- rhombohedral PbSnO3 in R-3: DFT (r2SCAN) magnetic moment 0.00 μB/formula unit
- orthorhombic BiIn2O2F5 in Pnma: r²SCAN+rVV10 magnetic moment per formula unit 0.00 μB
- monoclinic Hg2Zn3O5 in C2: r²SCAN+rVV10 total magnetic moment 0.00 μB/formula unit
- tetragonal Li2PrPb6 in I4/mmm: DFT (r2SCAN) (remark: 4f moments left out) magnetic moment 0.00 μB/formula unit
- hexagonal ZrNiP in P63/mmc: DFT (r2SCAN) net magnetic moment 0.00 μB/formula unit
- rhombohedral SrSc2IrO6 in R3: DFT (r2SCAN) (remark: the magnetic order is undecided) magnetic moment 0.99 μB per formula unit
- tetragonal Ti2N2BrF in P4/nmm: r²SCAN+rVV10 total magnetic moment 0.00 μB per formula unit
- hexagonal MnCoGe in P63/mmc: DFT (r2SCAN) net magnetic moment 4.35 μB/formula unit
- tetragonal NaCuSe in P4/nmm: r²SCANh total moment μ_tot 0.00 μB per formula unit
- monoclinic ZnAl2Se4 in Cm: DFT (r2SCAN) net moment per formula unit 0.00 μB
- 2H-VTe2 in P63/mmc: r²SCAN+rVV10 (remark: other calculations of this phase find no net moment) total magnetic moment per formula unit 1.00 μB
- La3MnSb2O3 in P4/nmm: DFT (r2SCAN) magnetic moment 0.00 μB per formula unit